Computed values

We ran r²SCAN on SrNiIrAl₅ (space group Imm2, No. 44) and found that its plasma frequency ω_p is 4.54 eV, its root mean square (RMS) electron velocity on the Fermi surface is 6.09 ×10⁵ m/s, its ρλ is 15.2 ×10⁻¹⁶ Ω m², its lowest free-carrier plasma energy is 3.60 eV, its largest intraband plasma frequency is 5.41 eV and its figure of merit ρλ along the optimal transport axis is 11.1 ×10⁻¹⁶ Ω m². When Sc₂ZrAg (space group Imm2, No. 44) is calculated with r²SCAN, the mean Bader charge on scandium atoms is 1.19 e, the mean Bader charge on zirconium atoms is -0.49 e and the mean Bader charge on silver atoms is -1.89 e. We ran r2SCAN+rVV10 on LiAl₅O₈ (space group F4̄3m, No. 216) and found that its bulk modulus B_0 is 201 GPa. When Fr2PuO3 (space group Cmc21) is calculated with r2SCAN+rVV10, the net magnetic moment μ is 0.00 μ_B/atom. We ran r²SCAN on Fe₃Ga₂ (space group R3̄m, No. 166) and found that its net magnetic moment μ is 1.31 μ_B/atom. When Cu3PdBr8 (space group C2/m) is calculated with r2SCAN+rVV10, the hole effective mass at 12° from the a axis is 1.5 m₀, the m_h* along b is 5.8 m₀ and the valence-band hole effective mass at an angle of 12° to the reciprocal axis c* is 7.1 m₀. We ran r2SCAN+rVV10 on VW₂Se₂S₄ (space group P3m1, No. 156) and found that its energy above the convex hull is 25 meV atom⁻¹, its cohesive energy is 5.25 eV per atom, its density ρ is 6.72 g/cm3 and its formation enthalpy with spin-orbit coupling is -0.855 eV per atom. When CuFeP₂O₇ (space group P1, No. 1) is calculated with r2SCAN+U, the pressure coefficient of the highest-frequency mode is 6.0 cm-1/GPa, the −d ln ω_max/d ln V is 0.52, the minimum mode Grüneisen parameter for frequencies at or above 50 cm-1 is -0.24 and the bulk modulus is 99 GPa. When Y vacancy in CaY2O4 (space group Cmcm) is calculated with r2SCAN with HSE06 band edges (remark: further charges may be stable), the (3+/2+) defect level above the top of the valence band is 0.36 eV, the (3+/2+) defect level below the bottom of the conduction band is 4.36 eV, the (2+/+) defect level above the top of the valence band is 0.92 eV, the (2+/+) defect level below the bottom of the conduction band is 3.80 eV, the (2-/3-) defect level above the top of the valence band is 1.88 eV and the (2-/3-) defect level below the bottom of the conduction band is 2.84 eV. We ran PBEsol on MgCd₂Zn₂Se₅ (space group Imm2, No. 44) and found that its calculated lowest direct band-gap energy E_dir is 0.993 eV. We ran PBEsol on SrCuSeF (space group P4/nmm, No. 129) (remark: doubtful) and found that its m_h* (harmonic average over directions) is 0.609 m₀. We ran r²SCAN on Ti₈C₄O₃ (space group C2/m, No. 12) and found that its bulk modulus B_0 is 223 GPa. When AgBiP₂S₆ (space group P1̄, No. 2) is calculated with r2SCAN shifted to the HSE06 gap + SOC, the static index of refraction (electronic only) is 2.84, the high-frequency dielectric constant is 8.09, the real part of the complex refractive index at 589 nm is 3.32, the Δn (long-wavelength limit) is 0.178, the birefringence at 589 nm is 0.226 and the photon energy hν at the 1 per micron onset of direct absorption is 1.93 eV. We ran PBEsol on Nb₁₅Rh (space group Pm3̄m, No. 221) and found that its density of states within about 0.4 eV of the Fermi energy is 1.122 states/eV per atom. When Li2TcF6 (space group P-31m) is calculated with HSE06, the calculated smallest direct band-gap energy E_g,dir is 4.48 eV and the calculated E_g (with SOC) is 4.42 eV. We ran r²SCAN on Ca2RhC2 (space group P-3m1) and found that its V_zz at the C nucleus is -4.38 ×10²¹ V/m² and its EFG asymmetry (C) is 0.00. We ran r²SCAN on Al₄SiO₈ (space group C2/m, No. 12) and found that its elastic constant C44 is 120 GPa, its elastic constant C55 is 107 GPa, its elastic constant C66 is 135 GPa, its elastic constant C15 is -30.5 GPa, its elastic constant C25 is -8.5 GPa and its elastic constant C35 is -22.3 GPa. We ran r²SCAN on Pd8Pt2Zn (space group C2/m) and found that its local magnetic moment on Pt is 0.14 μ_B. When SrMgPd₄Sn₂ (space group R3̄m, No. 166) is calculated with r²SCAN, the length of lattice vector a is 4.541 angstrom, the lattice parameter c is 27.05 angstrom, the density ρ is 7.990 g/cm3 and the avg. NN distance r_NN is 2.725 angstrom. We ran r²SCAN on Mg₅Ag₆Al (space group Immm, No. 71) and found that its 400–700 nm absorption cross section per volume of a sphere in water in the small-particle limit is 11 μm²/μm³ and its 700–1350 nm absorption cross section per volume of a sphere in water in the small-particle limit is 4.5 μm²/μm³. When Lu₂RuO₆ (space group Pbca, No. 61) is calculated with r²SCAN, the formation energy from the elements is -2.58 eV per atom. When Hf6TcFe5 (space group Immm) is calculated with PBEsol+DMFT at 600 K with a fixed double counting, paramagnetic, the calculated paramagnetic-phase band gap from dynamical mean-field theory is 0.0 eV, the mass renormalisation factor within DMFT is 1.24, the electronic specific heat coefficient γ per formula unit from dynamical mean-field theory is 8.7 mJ/(mol K²), the DMFT instantaneous local magnetic moment is 1.645 μ_B and the long-time μ_loc (DMFT) is 0.12 μ_B. We ran r2SCAN+U on MnSnF₄ (space group C2/c, No. 15) and found that its shear modulus μ is 24.2 GPa, its Young modulus is 64.7 GPa, its Poisson ratio is 0.34, its density ρ is 4.71 g/cm3, its bulk modulus under hydrostatic loading is 64.6 GPa and its universal elastic anisotropy (A_U) is 0.22. We ran HSE06 + SOC on In0.1875Ga0.8125Sb/AlAs0.25Sb0.75 on GaSb(001) and found that its ΔE_c (AlAs₀.₂₅Sb₀.₇₅ relative to In₀.₁₈₇₅Ga₀.₈₁₂₅Sb) is 0.348 eV, its ΔE_v (In₀.₁₈₇₅Ga₀.₈₁₂₅Sb relative to AlAs₀.₂₅Sb₀.₇₅) is 0.608 eV, its calculated band gap of In₀.₁₈₇₅Ga₀.₈₁₂₅Sb is 0.425 eV and its calculated band gap of AlAs₀.₂₅Sb₀.₇₅ is 1.380 eV. When a K vacancy defect (Vac_K) in K₃P₆N₁₁ (space group P4₁32, No. 213) (Wyckoff 4a, (x, y, z) = (0.38, 0.38, 0.38), μ_i fixed by the compound's decomposition products) is calculated with r2SCAN with HSE06 band edges (remark: further charges may be stable), the midgap formation energy is 1.05 eV. When CsEuS₂ (space group R3̄m, No. 166) is calculated with r2SCAN+rVV10, the plasma frequency ω_p is 1.16 eV, the root mean square (RMS) electron velocity on the Fermi surface is 1.42 ×10⁵ m/s, the ρλ is 65.1 ×10⁻¹⁶ Ω m², the lowest free-carrier plasma energy is 0.35 eV, the largest intraband plasma frequency is 1.40 eV and the figure of merit ρλ along the optimal transport axis is 46.5 ×10⁻¹⁶ Ω m². When Ti2NbPd (space group P4/mmm) is calculated with r²SCAN, the reflectance at a wavelength of 450 nm is 53 %, the reflectance at a wavelength of 550 nm is 68 %, the reflectance at a wavelength of 633 nm is 68 % and the reflectance at a wavelength of 650 nm is 68 %. We ran r2SCAN+rVV10 on CaAgBiTe₃ (space group P2₁/m, No. 11) and found that its V_zz at the Bi nucleus is -11.6 ×10²¹ V/m², its EFG asymmetry (Bi) is 0.56, its abs(C_Q) for Bi is 118 MHz and its max. NQR freq. (Bi) is 19.2 MHz. When RhPt₃Pd₂ (space group P4/mmm, No. 123) is calculated with MACE-MPA-0 (machine-learned potential), the c44 is 91.73 GPa, the Poisson's ratio (Voigt–Reuss–Hill average) is 0.351, the longitudinal sound speed in the polycrystalline material is 4.380 km/s, the polycrystalline shear wave velocity is 2.097 km/s and the θ_D from elastic constants is 283.0 K. When Lu(OH)₂Cl (space group Pnma, No. 62) is calculated with r2SCAN+rVV10, the square root of the per-axis mean-square displacement (MSD) of Lu at 0 K is 0.031 angstrom, the square root of the per-axis mean-square displacement (MSD) of O at 0 K is 0.056 angstrom, the square root of the per-axis mean-square displacement (MSD) of H at 0 K is 0.136 angstrom and the square root of the per-axis mean-square displacement (MSD) of Cl at 0 K is 0.055 angstrom. We ran r²SCAN on YMg₄Pd₁₅ (space group P4/mmm, No. 123) and found that its V_zz at the Y nucleus is -0.76 ×10²¹ V/m² and its EFG asymmetry (Y) is 0.00. We ran PBEsol on HgInCl (space group F-43m) and found that its mean atomic volume is 30.3 Å^3/atom.